Calculated properties

We ran GGA-PBEsol on TiTa2Nb2N5 [I4/mmm] and found that its unit-cell volume (Z = 2) is 205.7 Å³.
We ran GGA-PBE on Tl2Ca2O5 [Cmcm] and found that its cell volume (Z = 4) is 522.4 Å³.
When Ti3Ta2AlC2 [P3m1] is calculated with GGA-PBEsol, the cell volume V (Z = 1) is 112.7 Å³.
We ran r²SCAN on Rb2TlNpO6 [I4/mmm] and found that its volume of the unit cell (Z = 2) is 331.6 Å³.